DFT results

Within r²SCAN+rVV10, K3Ce3US8 in R-3m is found to have a magnetic polarization J of 0.13 T.

Na2LiMnAs2 in Ibam was studied in r2SCAN meta-GGA, where its magnetic polarization J equals 0.38 T and its DOS spin polarization at E_F equals 100 %.

Within r2SCAN meta-GGA, TiCoAl in P-62m is found to have a magnetic polarization J of 0.043 T and a DOS spin polarization at E_F of -1 %.

Ni2Rh in Cmcm was studied in r2SCAN meta-GGA, where its magnetic polarization J equals 0.88 T and its DOS spin polarization at E_F equals -69 %.